Computed values

monoclinic Cs$_2$KRbSe$_6$ (space group Cm) | hybrid DFT (HSE06) | avg. NN distance (Se): 2.362 Å